Simulation summary

sulfospurrite (calcium silicosulfate) was studied in r²SCAN, where its optical permittivity ε<sub>opt</sub> equals 2.76, its ionic contribution to the dielectric constant equals 5.82, its refractive index (RI) equals 1.66, its birefringence equals 0.004, its R (below E<sub>g</sub>) equals 0.062 and its electronic polarizability volume equals 23.6 Å³ per formula unit. Measurements on it find a refractive index of 1.64 (ternesite, greatest principal value, natural mineral). Within r2SCAN and r2SCAN+rVV10, Cs<sub>2</sub>Hg<sub>3</sub>Sn<sub>2</sub>S<sub>8</sub> [P-1, no. 2] is found to have an optical permittivity ε<sub>opt</sub> of 5.08, an ionic contribution to the dielectric constant of 5.94, a refractive index (RI) of 2.25, a birefringence of 0.175, a R (below E<sub>g</sub>) of 0.148 and an electronic polarizability volume of 59.9 Å³ per formula unit.